According to r2SCAN+rVV10, P4/nmm LaOBr(001) on Fm-3m Ir(100) (remark: this method missed its lab check) has an out-of-plane high-frequency dielectric constant of the film of 4.27. At the r2SCAN+rVV10 level, amorphous In71Ga16Zn13 oxide (remark: a learned potential made the glass; this method failed its lab check; its conductivities tend to be low) shows a kAF (T = 600 K) of 0.915 W/(m·K). At the r2SCAN level, CoMnTi (space group Imma, No. 74) shows a real permittivity ε′ at 633 nm of -0.74 and an imaginary permittivity ε″ at 633 nm of 31. At the r2SCAN+rVV10 level, Hg2CaCl6 (space group P-1, No. 2) shows an energy above the ground-state hull of 30 meV/atom, an energy of cohesion of 2.76 eV atom⁻¹, a volumetric mass density of 4.43 g/cm3 and an E_form (SOC) of -1.464 eV atom⁻¹. At the r2SCAN level, AuFe4Hf (space group F-43m, No. 216) shows a ħω_p of 3.36 eV, a root mean square (RMS) electron velocity on the Fermi surface of 3.98 ×10⁵ m/s, a product of electrical resistivity ρ and carrier mean free path λ of 20.7 ×10⁻¹⁶ Ω m² and a current spin polarisation P of 72 %. According to HSE06, AgZrSi2 (space group P4/nmm, No. 129) has an elastic tensor component C33 of 179.3 GPa, an elastic tensor component C44 of 84.51 GPa, a Poisson's ratio (Voigt–Reuss–Hill average) of 0.248, a vL (polycrystal) of 6.061 km s⁻¹, an isotropic aggregate VS of 3.509 km s⁻¹ and a θD^el of 452.0 K. According to r2SCAN+rVV10, the (0001) face of CaAl2Si2-type Cd2BaAs2 (terminated by Cd over As, from the bulk band edges) has a valence band maximum below the vacuum level of 4.40 eV. At the r2SCAN+rVV10 level, non-crystalline Sb0.3Te0.38Se0.32 (remark: a learned potential made the glass) shows a high-frequency relative permittivity (ε∞) of 15.3 and a zero-frequency dielectric constant of 44.9. At the r2SCAN+rVV10 level, RaRb2Br4 (space group I-42d, No. 122) shows an energy above the ground-state hull of 0.0 meV/atom, an energy of cohesion of 3.54 eV atom⁻¹, a volumetric mass density of 4.69 g/cm3 and an E_form (SOC) of -2.212 eV atom⁻¹. At the r2SCAN+rVV10 level, Y6AuTe3Se2 (space group C2/m) shows a K0 of 66 GPa. At the r2SCAN+rVV10 level, beta-GaS (space group P6_3/mmc, No. 194) (calculated at 600 K) shows a median group velocity of heat-carrying phonons along the direction of highest thermal conductivity of 2.2 km s⁻¹ and a median heat-carrier lifetime in the most thermally conductive direction of 18 ps. According to HSE06+D3, ScFe2SbS5 (space group C2/m, No. 12) has a net magnetization of 0.00 μ_B/atom. Experiment gives Cu2SrGeS4 (trigonal) a band gap of 2.8 eV and a density of 4.12 g/cm³ (from lattice parameters, X-ray). At the HSE06+D3 level, Cu2SrGeS4 (space group I-42m, No. 121) shows a computed minimum direct band gap of 1.75 eV, a computed energy gap including spin-orbit interaction of 1.75 eV, a volumetric mass density of 4.44 g/cm3 and a decomposition energy (negative if stable) of 26 meV/atom. When AlZr3C2 (P63/mmc) is measured, the density is 5.77 g/cm³ (theoretical density from lattice parameters). According to PBEsol, AlZr3C2 MAX phase has a volumetric mass density of 5.75 g/cm3, a decomposition energy (negative if stable) of 3 meV/atom and a density of states at the Fermi level of 0.29 per eV per atom. According to HSE06, CaMnSe2O8 (space group R-3, No. 148) has a computed band gap of 3.91 eV. At the r2SCAN level, BiAl2Pd9 (space group P4/mmm, No. 123) shows a ħω_p of 3.32 eV, a root mean square (RMS) electron velocity on the Fermi surface of 3.18 ×10⁵ m/s, a product of electrical resistivity ρ and carrier mean free path λ of 17.1 ×10⁻¹⁶ Ω m², a lowest plasma frequency ωp of 3.20 eV, a max. plasma freq. of 3.38 eV and a resistivity–mean free path product along the best axis of 16.2 ×10⁻¹⁶ Ω m².